DFT results

Task: estimate the r²SCAN result for Zr6AlSn2 [P-62m].
Answer: mean Bader charge (Zr) 0.93 e, mean Bader charge (Al) -1.86 e and mean Bader charge (Sn) -1.85 e

Task: estimate the r²SCAN+rVV10 result for CoInSn2Te [P4/mmm].
Answer: mean Bader charge (Co) -0.57 e, mean Bader charge (In) 0.49 e, mean Bader charge (Sn) 0.48 e and mean Bader charge (Te) -0.89 e

Task: estimate the r²SCAN result for La3Pd4Au2 [C2/m].
Answer: mean Bader charge (La) 1.62 e, mean Bader charge (Pd) -0.78 e and mean Bader charge (Au) -0.87 e

Task: estimate the r²SCAN result for Sc2ZrRu3Ge3 [Amm2].
Answer: mean Bader charge (Sc) 1.58 e, mean Bader charge (Zr) 1.65 e, mean Bader charge (Ru) -0.81 e and mean Bader charge (Ge) -0.80 e